Computed values

derived from G0W0 from HSE06 predicts that Na₂HgZnBr₄ (I4̄2m, no. 121) has a G₀W₀ quasiparticle gap opening relative to HSE06 of 1.75 eV.